At the DFT (r2SCAN) level, BaMg4Ag2Zn in R-3m, rhombohedral shows a hull distance of 91 meV/atom, a cohesive energy Ec of 2.12 eV atom⁻¹, a DOS at EF of 0.32 per eV per atom, a bare Sommerfeld coefficient of 6.00 mJ/(mol K²) and a density of 4.37 g/cm³.

According to PBEsol+DMFT, Hf2TiC3 in I4/mmm, tetragonal has a coefficient of the T-linear term in the electronic heat capacity of 1.920 mJ/(mol K²).

At the r2SCAN+U level, LiCo2O4 in P2/m, monoclinic shows a phonon entropy Sph(50 K) of 3.5 J/(mol K), a phonon entropy Sph(100 K) of 15.4 J/(mol K), a phonon entropy Sph(200 K) of 53.9 J/(mol K), a phonon entropy Sph(298 K) of 95.2 J/(mol K), a phonon entropy Sph(600 K) of 194.6 J/(mol K) and a phonon entropy Sph(1000 K) of 278.6 J/(mol K).

According to DFT (r2SCAN), La2Au4Ga3Si in P-4m2, tetragonal has a hull distance of 20 meV/atom, a cohesive energy Ec of 4.20 eV atom⁻¹, a DOS at EF of 0.46 per eV per atom, a bare Sommerfeld coefficient of 10.7 mJ/(mol K²), a density of 10.52 g/cm³ and a formation energy with SOC of -0.751 eV atom⁻¹.

According to DFT (r2SCAN), TiNbAs2 in P-3m1, trigonal has a hull distance of 83 meV/atom, a cohesive energy Ec of 5.06 eV atom⁻¹, a DOS at EF of 0.46 per eV per atom, a bare Sommerfeld coefficient of 4.32 mJ/(mol K²) and a density of 6.79 g/cm³.

At the r2SCAN+rVV10 level, scandium(III) telluride (Sc2Te3) in P21/m, monoclinic shows a heat capacity at 50 K and constant volume of 50.0 J/(mol K), a heat capacity at 100 K and constant volume of 90.0 J/(mol K), a heat capacity at 200 K and constant volume of 113.5 J/(mol K), a heat capacity at 298 K and constant volume of 119.5 J/(mol K), a heat capacity at 600 K and constant volume of 123.5 J/(mol K) and a heat capacity at 1000 K and constant volume of 124.0 J/(mol K).

At the PBEsol+DMFT level, Hf4NbS8Te2 in P3m1, trigonal (uniaxial strain ∥ [11-20]: -1%) shows a coefficient of the T-linear term in the electronic heat capacity of 13.28 mJ/(mol K²).

According to PBEsol+DMFT, Mn3Fe3Co2Ni2 in P4mm has a coefficient of the T-linear term in the electronic heat capacity of 120.9 mJ/(mol K²).